Simulation summary

Within PBE, tetragonal LaNbSe4 [I41/a, no. 88] is found to have a volume of the conventional unit cell of 694.2 Å³ and a number of atoms in the cell of 24.
Within PBEsol, orthorhombic Mg5ZrTa3 [Imm2, no. 44] is found to have a volume of the conventional unit cell (Z = 2) of 362.3 Å³.
Within r2SCAN+D3(BJ), monoclinic ZrTaSnS6 [Cm, no. 8] is found to have a volume of the conventional unit cell of 394.7 Å³, a number of formula units Z of 2 and a volume per atom of 21.93 Å³.
Within r2SCAN, orthorhombic MgGa3GeN5 [C2221, no. 20] is found to have a volume of the conventional unit cell of 459.2 Å³, a number of atoms in the cell of 40 and a volume per atom of 11.48 Å³.
Within PET-OMAD-S+D3(BJ) (machine-learned potential), orthorhombic selenious anhydride (SeO2) [Pmc21, no. 26] is found to have a volume of the conventional unit cell of 162.2 Å³ and a number of atoms in the cell of 12.
trigonal Ta3TiV2C6 [P3m1, no. 156] was studied in PET-OMAD-S (machine-learned potential), where its volume of the conventional unit cell equals 120.4 Å³, its number of formula units Z equals 1 and its volume per atom equals 10.04 Å³.
Within r2SCAN, cristobalite-type germanium(IV) oxide [P41212, no. 92] is found to have a volume of the conventional unit cell of 176.2 Å³ and a number of formula units Z of 4.
orthorhombic CsPrZnSeS2 [Cmcm, no. 63] was studied in r2SCAN+rVV10, where its volume of the conventional unit cell (24 atoms) equals 727.9 Å³.
Within r2SCAN+D4, monoclinic phosphorus(III) oxide (P4O6) [P21/m, no. 11] is found to have a volume of the conventional unit cell of 301.8 Å³ and a number of atoms in the cell of 20.
Within HSE06, tetragonal Hf3Ge2 [P4/mbm, no. 127] is found to have a volume of the conventional unit cell of 188.5 Å³, a number of formula units Z of 2 and a volume per atom of 18.85 Å³.
Within BEEF-vdW, La3ZnN3 [P4/mmm] is found to have a volume of the conventional unit cell (Z = 1) of 129.8 Å³.
Within LDA, monoclinic yttrium trichloride (YCl3) [C2/m, no. 12] is found to have a volume of the conventional unit cell (Z = 4) of 450.6 Å³.